Computed values

r2SCAN+rVV10 run on Tl5NpS5 [P-1] finished: electron effective mass m* = 3.10 m_0
r²SCAN run on scheelite-type CaZnF4, at 300 K finished: cubic anharmonic force as a percentage of the harmonic force at classical thermal displacements = 24, four-phonon percentage of the total scattering rate of heat-carrying phonons = 20, percent of lattice heat conduction due to interband phonon tunneling = 28
r²SCAN run on orthorhombic ordered Hf0.75Ti0.25TaSi [Amm2], -2% biaxial strain in the (001) plane finished: volume per atom = 16 Å3/atom
r²SCAN run on orthorhombic Rh2S3 [Pbcn] finished: electron effective mass m* = 1.30 m_0
r2SCAN+rVV10 run on rhombohedral Tl4CrPu3S8 [R-3m] finished: formation energy per atom = -1.3 eV atom⁻¹
r2SCAN+rVV10 run on orthorhombic NiMn2Se5 [Cmcm] finished: average partial charge on nickel by Bader partitioning = 0.38 e, average partial charge on manganese by Bader partitioning = 1.11 e, average partial charge on selenium by Bader partitioning = -0.52 e
HSE run on In2SnBi2 [C2/m] finished: formation energy per atom = 0.1 eV atom⁻¹
r²SCAN run on Pu4ZrO10 [R-3m] finished: calculated energy gap = 0.8 eV
r2SCAN with HSE06 band edges run on hexagonal Bi3(TeO6)(BO3) [P63], Nd(Bi) center, in the growth that favours it most (remark: further charges may be stable) finished: E_f(q = 0, EF = E_VBM) = 0.13 eV
r2SCAN+rVV10 run on MgCuSn2As4 [I-4] finished: minimum Cu–As interatomic distance = 2.36 Å, minimum Mg–As interatomic distance = 2.59 Å, minimum Sn–As interatomic distance = 2.62 Å
r2SCAN+rVV10 run on interface between Cd (0001) and B-ended AlB2 (10−14) finished: W_sep = 1.33 J m-2, work of adhesion Wad (at most 2γ_metal) = 0.92 J m-2, Young–Dupré contact angle = 0 degrees, interfacial spacing d = 1.96 Å
r²SCAN run on orthorhombic SrTi4N6 [Cmcm] finished: distance to the convex hull = 59 meV/atom, crystal binding energy relative to isolated atoms = 6.09 eV atom⁻¹, density = 4.98 g/cc
r2SCAN+rVV10 run on orthorhombic NaCuPuTe3 [Cmcm] finished: n(Cu 3d) per atom summed over filled states = 9.8, centre of gravity of the occupied Cu 3d states with respect to the top of the valence band = -2.28 eV, n(Pu 6d) per atom summed over filled states = 2.5, n(Pu 5f) per atom summed over filled states = 5.2, centre of gravity of the occupied Pu 5f states with respect to the top of the valence band = -1.29 eV, n(Te 5s) per atom summed over filled states = 1.7
r²SCAN run on monoclinic Ca2Pd2Sb [C2/c], (1 0 1) surface plane, Pd termination above Ca finished: surface energy σ = 0.8 J m-2
PET-MAD-S 1.6 (machine-learned potential) run on hexagonal ordered W0.5Mo0.5Ru3 [P-6m2] finished: elastic constant C44 = 114.3 GPa, VRH Poisson's ratio = 0.299, speed of sound (longitudinal, polycrystalline) = 5.619 km/s, transverse wave speed cT in a polycrystalline solid = 3.010 km/s, Debye temperature from elastic constants = 415.4 K
r2SCAN with HSE06 band edges run on monoclinic YCuTeS [P21/c], Y(Cu) center (remark: further charges may be stable) finished: (2+/+) thermodynamic transition level above the valence band edge = 1.10 eV, (2+/+) thermodynamic transition level below the conduction band edge = 0.04 eV, (+/0) thermodynamic transition level above the valence band edge = 1.12 eV, donor ionization energy (+/0) = 0.01 eV
r2SCAN+U+rVV10 run on rhombohedral Na2CaMnCl6 [R3] finished: electron effective mass m* = 18.00 m_0
r²SCAN run on hexagonal Ta2MoB6 [P6/mmm] finished: formation energy per atom = -0.6 eV atom⁻¹
a hydrogen-like model (on r2SCAN+rVV10's band mass) run on α-As2Te3 [C2/m], interstitial Ga (remark: a hydrogen-like estimate) finished: donor ionisation energy (EC − ED) = 0.00 eV
r2SCAN+rVV10 run on Im-3m Na (110) grown on P-3m1 Ge2Sb2Te5 (0001) finished: shortest nearest-neighbour distance across the interface = 3.03 Å, interfacial dipole shift = -1.17 eV
r²SCAN run on tetragonal Al2Te3 [I41md] finished: hole effective mass (harmonic mean over directions) = 0.454 m_0, Hill-averaged shear modulus GH = 13.12 GPa, Young's modulus (Voigt–Reuss–Hill average) = 32.50 GPa, elastic constant C11 = 54.17 GPa, elastic constant C12 = 10.94 GPa
r2SCAN+rVV10 run on CsKS3 [Cmc21] finished: volume per atom = 30 Å3/atom
HSE run on rock-salt MgSe, +2.4% uniaxial strain along [001] finished: calculated energy gap = 2.5 eV [measured: unstrained MgSe (zinc blende, F-43m): band gap = 4.05 eV (300 K)]
r²SCAN run on CaInGa6 [Pmm2] finished: Bader volume averaged over Ca sites = 14.9 Å3, Bader volume averaged over In sites = 26.9 Å3, Bader volume averaged over Ga sites = 20.5 Å3